According to r²SCAN+rVV10, LaPtSb in P6$_{3}$/mmc, no. 194 has a unit cell volume of 301.6 Å³ and a number of formula units Z of 4.
At the MACE-MPA-0 (machine-learned potential) level, CoTiVO$_{4}$ in Cm, no. 8 shows a unit cell volume (Z = 2) of 151.4 Å³.
According to r²SCAN+rVV10, (C$_{4}$H$_{8}$O$_{2}$S$_{2}$)(C$_{4}$H$_{6}$O$_{4}$) in P$\bar{1}$, no. 2 has a unit cell volume (Z = 1) of 263.7 Å³.
According to r²SCAN+rVV10, CuSnP in P$\bar{3}$m1, no. 164 has a volume of the conventional unit cell of 1338 Å³, a number of formula units Z of 24 and a volume per atom of 18.58 Å³.
At the GGA-PBE level, TiSi$_{2}$C$_{3}$ in R3m, no. 160 shows a unit cell volume (hexagonal axes) of 204.8 Å³ and a number of atoms in the cell of 18.
At the r²SCAN level, Cu3Au-type TiPt$_{3}$ shows a cell volume (4 atoms) of 60.28 Å³ and a volume per atom of 15.07 Å³.
According to GGA-PBE, CoAl2CrO6 in R3 has a volume of the conventional unit cell (hexagonal axes) of 271.8 Å³ and a number of atoms in the cell of 30.
According to GGA-PBEsol, Ba$_{8}$Zn$_{3}$HgAs$_{2}$P$_{6}$ in P1, no. 1 has a volume of the unit cell of 591.1 Å³ and a number of formula units Z of 1.
According to GGA-PBEsol, SrAu$_{2}$GaSn in Imm2, no. 44 has a unit cell volume of 224.6 Å³ and a number of atoms in the cell of 10.
At the r²SCAN+rVV10 level, C$_{5}$H$_{6}$N$_{10}$O in P$\bar{1}$, no. 2 shows a conventional cell volume (Z = 2) of 400.8 Å³.
At the rev-vdW-DF2 level, ordered SnSe$_{0.5}$Te$_{0.5}$ in P2$_{1}$/m, no. 11 shows a volume of the unit cell of 476.3 Å³ and a number of atoms in the cell of 16.
At the optB88-vdW level, PdHF6 in C2/m shows a conventional cell volume (Z = 2) of 184.9 Å³ and a volume per atom of 11.55 Å³.